Simulation summary

LaBi3Te6 [C2/m] by HSE06 => calculated direct band gap 1.24 eV, bandgap calculated with spin–orbit coupling (SOC) 0.49 eV
RbCu4P3 [R-3m] by r2SCAN => average DOS within approximately ±0.2 eV of the Fermi level 0.445 states/eV per atom
Rb2GeCl2F4 [C2/m] by r2SCAN => energy offset between the first and second valence bands 0.00 eV
LaNi2Al3 [P6/mmm], (20-21) surface, no spin by r2SCAN => work function φ 3.6 eV